DFT results

Within SevenNet-l3i5 (machine-learned potential), C54 TiSi2 (Fddd, No. 70) is found to have a unit cell volume of 340.1 Å³ and a number of formula units Z of 8.

Within HSE06 hybrid DFT, CsRbTc2Cl6 (Fm-3m) is found to have a unit cell volume of 1172 Å³, a number of formula units Z of 4 and a volume per atom of 29.29 Å³.

In2ZnSnN4 (Pm, No. 6) was studied in HISS, where its conventional cell volume (Z = 1) equals 113.7 Å³.

Mg32Si15Sb (Im-3m) was studied in r²SCANh, where its cell volume V equals 2053 Å³ and its number of atoms in the cell equals 96.

Within r2SCAN meta-GGA, WRuAl2 (P4/mmm, No. 123) is found to have a conventional cell volume (Z = 1) of 57.90 Å³.

CoFe (P-6m2) was studied in PET-OMat-S (machine-learned potential) (remark: not the ground state), where its unit cell volume equals 19.98 Å³ and its number of atoms in the cell equals 2.

La2FeTiSe6 (Fm-3m, No. 225) was studied in DFT (PBEsol), where its cell volume V (40 atoms) equals 892.7 Å³.

Within DFT (PBEsol), ordered Zr0.5Ti0.5Se2 (P2/c, No. 13) is found to have a unit cell volume (12 atoms) of 280.2 Å³.

Within DFT (PBEsol), K3SbTe4 (I-43m, No. 217) is found to have a volume of the unit cell (Z = 2) of 592.9 Å³ and a volume per atom of 37.05 Å³.

RbKLiRhH6 (P3m1, No. 156) was studied in PET-OMAD-S (machine-learned potential), where its unit-cell volume (Z = 1) equals 142.9 Å³ and its volume per atom equals 14.29 Å³.

LiTaOsSn (F-43m, No. 216) was studied in r²SCAN+rVV10, where its unit cell volume equals 250.2 Å³ and its number of formula units Z equals 4.

Within WC, IrCoPb2 (P4/mmm, No. 123) is found to have a unit cell volume (4 atoms) of 72.71 Å³ and a volume per atom of 18.18 Å³.

Pd6Ge2As (P-62m, No. 189) was studied in r²SCAN+rVV10, where its volume of the unit cell (Z = 1) equals 134.8 Å³.

Within r²SCAN+rVV10, Pb6S2SeTe3 (C2/m, No. 12) is found to have a conventional cell volume of 730.8 Å³ and a number of atoms in the cell of 24.

In2AlGaSe4 (P1) was studied in r2SCAN meta-GGA, where its conventional cell volume equals 223.4 Å³ and its number of formula units Z equals 1.

Within r²SCAN+rVV10, Fr2U3Se8 (C2/m, No. 12) is found to have a volume of the unit cell of 1009 Å³ and a number of formula units Z of 2.

Co4P4Se3S (R3) was studied in optPBE-vdW, where its volume of the unit cell (hexagonal axes) equals 528.1 Å³ and its number of atoms in the cell equals 36.

Within r2SCAN meta-GGA, Fe5Ru (C2/m, No. 12) is found to have a unit cell volume (12 atoms) of 145.9 Å³.

Within PET-MAD-S 1.6 (machine-learned potential), In3AlAs2Sb2 (P3m1, No. 156) is found to have a unit cell volume of 240.5 Å³, a number of formula units Z of 1 and a volume per atom of 30.06 Å³.

Within r2SCAN meta-GGA, Zr3Mo2Ge3 (P63/mcm, No. 193) is found to have a conventional cell volume (16 atoms) of 283.8 Å³.

Within DFT (PBEsol), NaInSe2 (R-3m, No. 166) is found to have a cell volume V (hexagonal axes, Z = 3) of 285.9 Å³.

Within EAM (force field), AgZrPd2 (P63/mmc, No. 194) is found to have a unit-cell volume (Z = 2) of 147.2 Å³.

SnSi5 (P3m1, No. 156) was studied in r2SCAN meta-GGA, where its volume of the unit cell equals 133.9 Å³, its number of formula units Z equals 1 and its volume per atom equals 22.32 Å³.

ordered Hg0.8Zn0.2Se (R-3m, No. 166) was studied in r2SCAN meta-GGA, where its volume of the unit cell (hexagonal axes, 30 atoms) equals 682.6 Å³.